RbLiO (Pnma) by r2SCAN => volume of the unit cell 202.3 Å³, number of formula units Z 4
BaSrZrSnO6 (Pmmm) by PBEsol => volume of the unit cell 140.4 Å³, number of atoms in the cell 10
V5P6 (Cmmm) by r2SCAN => volume of the unit cell (Z = 2) 291.0 Å³, volume per atom 13.23 Å³
Y4Cu4O4Se3S (I4mm) by r2SCAN => volume of the unit cell 514.4 Å³, number of formula units Z 2
MgPd3S6 (C2/m) by rev-vdW-DF2 => volume of the unit cell 365.4 Å³, number of formula units Z 2, volume per atom 18.27 Å³
MgO (R3m) by r2SCAN => volume of the unit cell (hexagonal axes, 18 atoms) 212.4 Å³
Ag8SnSe6 (Pmn21) by BEEF-vdW => volume of the unit cell 748.2 Å³, number of formula units Z 2, volume per atom 24.94 Å³
Sc4In3Se (Cmmm) by r2SCAN => volume of the unit cell (Z = 2) 383.0 Å³, volume per atom 23.94 Å³